Computed values

Ga2InBSb4 [R3m, #160] | PET-OMat-S (machine-learned potential) | volume of the conventional unit cell (hexagonal axes, 24 atoms): 684.3 Å³
CsO3Br [R3m] | PET-OMAD-S (machine-learned potential) | volume of the unit cell (hexagonal axes, Z = 3): 294.8 Å³
ZrTiNb2N2 [Pm] | GGA-PBEsol | unit cell volume: 80.56 Å³ | number of formula units Z: 1
U2O3Cl4 [C2/m, #12] | r2SCAN+rVV10 | unit-cell volume: 805.7 Å³ | number of atoms in the cell: 36
Mg2SiSeS3 [P1, #1] | GGA-PBEsol | unit-cell volume (Z = 1): 157.8 Å³
AlLiNa2F6 [I41/acd, #142] | r2SCAN+rVV10 | cell volume (160 atoms): 1834 Å³
rock salt tin monotelluride | PET-MAD-S 1.6 (machine-learned potential) | conventional cell volume (8 atoms): 260.7 Å³ | volume per atom: 32.59 Å³
ordered Cd0.25Mg0.75S [Amm2, #38] | SevenNet-0 (machine-learned potential) | cell volume (16 atoms): 398.4 Å³
AlCo5Si2 [Immm, #71] | r2SCAN meta-GGA | unit cell volume: 172.5 Å³ | number of formula units Z: 2 | volume per atom: 10.78 Å³
PtNaRbF6 [P312, #149] | r2SCAN meta-GGA | cell volume: 165.6 Å³ | number of formula units Z: 1 | volume per atom: 18.40 Å³
ZrSi2 [Cmcm] | GGA-PBEsol | unit cell volume (Z = 4): 195.7 Å³ | volume per atom: 16.31 Å³
Ti2PI [P-6m2, #187] | GGA-PBE | volume of the conventional unit cell (4 atoms): 75.57 Å³ | volume per atom: 18.89 Å³